First-principles data

When Sr8PtIn2 [C2/m] is calculated with DFT-r2SCAN, the elastic constant (C11) is 31.7 GPa, the elastic constant (C12) is 14.7 GPa, the elastic constant (C13) is 14.7 GPa, the elastic constant (C22) is 38.9 GPa, the elastic constant (C23) is 14.8 GPa and the elastic constant (C33) is 36.2 GPa.
We ran DFT-r2SCAN on Ba7Pd4Pt [Cm] and found that its elastic constant (C11) is 41.3 GPa, its elastic constant (C12) is 21.3 GPa, its elastic constant (C13) is 17.7 GPa, its elastic constant (C22) is 43.8 GPa, its elastic constant (C23) is 14.6 GPa and its elastic constant (C33) is 41.5 GPa.